| formula | symmetry | method | remark | result |
|---|---|---|---|---|
| BaAuAs | P63/mmc | r2SCAN | - | volume of the unit cell 167.0 Å³; number of atoms in the cell 6; volume per atom 27.84 Å³ |
| Al1 N2 Sc1 | No. 31 | PET-OMAD-S (machine-learned potential) | - | cell volume 92.68 Å³; number of formula units Z 2; volume per atom 11.58 Å³ |
| Co1 Fe2 Ni1 | No. 10 | PET-OMat-S (machine-learned potential) | - | unit cell volume (4 atoms) 45.36 Å³ |
| V25O32 | P1 | r2SCAN+U | - | cell volume (Z = 1) 595.6 Å³; volume per atom 10.45 Å³ |
| Ca2SnGeCl8 | P-1 | r2SCAN+rVV10 | - | cell volume 330.3 Å³; number of atoms in the cell 12; volume per atom 27.52 Å³ |
| Mg1 Np2 Rb2 Se6 | No. 12 | r2SCAN+rVV10 | - | volume of the conventional unit cell (Z = 2) 703.8 Å³; volume per atom 31.99 Å³ |
| As1 In1 S1 | No. 11 | PBEsol | - | volume of the unit cell 127.9 Å³; number of formula units Z 2 |
| Au2 Ge1 Hg1 S2 Te2 | No. 5 | LC-ωPBE | - | unit cell volume 457.6 Å³; number of formula units Z 2 |
| Cu2SiTe3 | Cm | PBEsol | - | conventional cell volume 304.8 Å³; number of atoms in the cell 12 |
| B2 ZrCu | - | r2SCAN | - | cell volume V 34.72 Å³; number of atoms in the cell 2; volume per atom 17.36 Å³ |
| Be2 Ge1 Li1 Si1 | No. 129 | PBE | - | unit-cell volume 142.8 Å³; number of formula units Z 2; volume per atom 14.28 Å³ |
| Ag2 K1 P1 S4 | No. 121 | r2SCAN | - | volume of the unit cell (Z = 2) 362.1 Å³; volume per atom 22.63 Å³ |
| CdIn2SiAs4 | I-42m | PET-OMAD-S (machine-learned potential) | - | unit-cell volume 415.4 Å³; number of atoms in the cell 16; volume per atom 25.96 Å³ |
| Na1 Sb1 | No. 63 | r2SCAN+rVV10 | - | cell volume V (8 atoms) 236.4 Å³ |
| Be1 Hf4 N5 | No. 160 | r2SCAN | - | unit-cell volume (hexagonal axes) 334.2 Å³; number of formula units Z 3 |
| Bi1 La1 O6 Ru2 | No. 155 | PBEsol | - | cell volume (hexagonal axes, Z = 3) 359.8 Å³ |
| CdI2-type hafnium ditelluride | - | revPBE | it relaxed far from the starting structure | volume of the unit cell (Z = 1) 140.1 Å³ |
| Al1 Ga1 O5 Si1 | No. 7 | MACE-MPA-0 (machine-learned potential) | - | volume of the conventional unit cell 371.3 Å³; number of formula units Z 4 |
| As1 Cs1 O6 W1 | No. 91 | r2SCAN | - | unit-cell volume 490.0 Å³; number of formula units Z 4 |
| Ta3Nb3Ir2 | Pmm2 | SevenNet-0 (machine-learned potential) | - | unit cell volume 139.3 Å³; number of formula units Z 1; volume per atom 17.41 Å³ |
| MoIr | P-6m2 | MACE-MPA-0 (machine-learned potential) | - | unit-cell volume (Z = 1) 29.59 Å³; volume per atom 14.80 Å³ |
| thallium triiodide | No. 12 | r2SCAN+rVV10 | - | volume of the conventional unit cell 669.6 Å³; number of formula units Z 4 |
| P1 Ru1 Sc2 | No. 38 | HSE06 | - | volume of the conventional unit cell 139.8 Å³; number of atoms in the cell 8 |
| Ag1 Al1 As2 Ca3 Se2 | No. 10 | HSE06 | - | conventional cell volume 428.9 Å³; number of atoms in the cell 18 |
| Mg1 Ni1 Pd1 Sc1 | No. 216 | WC | - | unit cell volume (16 atoms) 249.8 Å³; volume per atom 15.61 Å³ |
| Cu1 Ni1 Pt1 | No. 44 | r2SCAN | - | cell volume V (Z = 2) 76.20 Å³; volume per atom 12.70 Å³ |
| S2 Sc1 Tl1 | No. 194 | r2SCAN | - | unit cell volume 185.6 Å³; number of formula units Z 2 |
| S1 Se1 Zn2 | No. 115 | LDA | - | unit cell volume 80.86 Å³; number of formula units Z 1; volume per atom 20.22 Å³ |
| Ba4 La1 Ni3 O12 | No. 166 | r2SCAN | - | unit cell volume (hexagonal axes, 60 atoms) 841.2 Å³ |
| As1 Ti1 V1 | No. 129 | HSE06 | - | conventional cell volume (6 atoms) 93.75 Å³ |
| SrPd5 | P6/mmm | vdW-DF2 | - | cell volume V 125.4 Å³; number of formula units Z 1 |
| In1 Pd2 Se3 | No. 164 | r2SCAN+rVV10 | - | unit-cell volume 248.4 Å³; number of atoms in the cell 12 |